Calculated properties

cubic Co3MgC in Pm-3m (on the lattice of Co3ZnC) was studied in TASK, where its DOS near E_F (about ±0.2 eV) equals 0.441 states/eV per atom, its spin polarization near the Fermi level equals -58.90 % and its largest atomic spin magnetic moment equals 0.435 μB.
Within r2SCAN meta-GGA, full-Heusler Co2HfSi is found to have a mean Bader effective charge Q_B of Co of -0.56 e, a mean Bader effective charge Q_B of Hf of 1.50 e and a mean Bader effective charge Q_B of Si of -0.38 e.
Within r2SCAN meta-GGA, hexagonal ScPtSn in P-62c is found to have a Sc-site V_zz of -2.29 ×10²¹ V/m², a Sc quadrupolar asymmetry parameter η_Q of 0.57, an absolute value of the nuclear quadrupole coupling constant of scandium of 12.2 MHz, a highest nuclear quadrupole resonance frequency of scandium of 2.52 MHz, a Sn-site V_zz of -10.1 ×10²¹ V/m² and a Sn quadrupolar asymmetry parameter η_Q of 0.78.
hexagonal LiIO4·3H2O in P63mc was studied in HSE06 hybrid DFT, where its computed E_gap equals 4.4 eV.
Within DFT (PBEsol), rhombohedral Ga4Al3As3Sb4 in R3m is found to have a single-crystal elastic constant C44 of 29.41 GPa, a Poisson's ratio (Voigt–Reuss–Hill average) of 0.265, a theoretical Vickers hardness (H_v, empirical model) of 4.865 GPa, a polycrystalline longitudinal sound velocity of 4.561 km/s, a transverse sound velocity v_t of the polycrystalline aggregate of 2.578 km/s and a Debye temperature derived from elastic moduli of 287.3 K.
Within r²SCAN+rVV10, orthorhombic La5SiBi2 in Pnma is found to have a 6s orbital population per Bi atom (occupied states) of 1.6, a centre of gravity of the occupied Bi 6s states with respect to the Fermi energy of -10.89 eV, a 6p orbital population per Bi atom (occupied states) of 3.6 and a centre of gravity of the occupied Bi 6p states with respect to the Fermi energy of -2.49 eV.
HfSbSe4 in C2/m (no spin) was studied in r²SCAN+rVV10, where its density equals 6.34 g cm⁻³ and its E_coh equals 4.24 eV atom⁻¹.
orthorhombic La2GaGe in Amm2 was studied in r2SCAN meta-GGA, where its resistivity–mean free path product along the worst axis equals 61.9 ×10⁻¹⁶ Ω m² and its charge-current spin polarization P_j equals 69 %.
Within r²SCAN+rVV10, triclinic RbCuInBr6 in P1 is found to have a density of states effective mass for electrons of 10 m_e, an effective density of states in the conduction band at 300 K of 8.4e+20 per cm³, a separation between the lowest conduction band and the next one of the same spin of 1.65 eV, a hole effective mass m_h* of 10 m_e, a density of states effective mass of holes of 7.1 m_e and a N_v at 300 K of 4.7e+20 per cm³.
orthorhombic Al4P3As in Amm2 was studied in GFN1-xTB (tight binding), where its compression modulus equals 70 GPa.
Within r2SCAN meta-GGA, hexagonal Sc5ZnIn3 in P63/mcm is found to have a width of the photon-energy range with hyperbolic dispersion of 0.00 eV and an interband ε_2 averaged over 800–2500 nm of 44.
triclinic C12H12BiBr3N2 in P-1 was studied in r²SCAN+rVV10, where its compression modulus equals 15 GPa.